Calculated properties

crystal & symmetry & method & remark & net moment per formula unit [μB] \\
\hline
Mn2FeCoHfZrSi4 & P2 & r2SCAN+rVV10 & another spin order may be lower & 8.20 \\
Pb$_{2}$FeWO$_{6}$ & No. 225 & DFT (PBEsol) & - & 4.0 \\
AgHgBeInTe$_{4}$ & No. 82 & DFT (r2SCAN) & - & 0.00 \\
CrFe2ScN & P4/mmm & hybrid DFT (HSE06) & another spin order may be lower & 3.05 \\
K2PbNiF6 & Pmmn & r2SCAN+U & - & 0.00 \\
Ba$_{5}$EuAu$_{20}$Zn$_{2}$ & No. 25 & PBE+U & another spin order may be lower & 7.03 \\
TiVO$_{4}$ & No. 44 & LDA+U & - & 1.00 \\
CoRh$_{3}$O$_{6}$ & No. 7 & r2SCAN+U & - & 2.0 \\
NdAuOS & No. 129 & DFT (PBEsol) & another spin order may be lower & 2.99 \\
Li$_{3}$Bi$_{3}$Se$_{2}$S$_{4}$ & No. 12 & r2SCAN+rVV10 & - & 0.00 \\
simple cubic barium bismuthate & - & DFT (PBEsol) & - & 0.00 \\
TiNbMn$_{4}$ & No. 186 & DFT (PBEsol) & - & 0.00 \\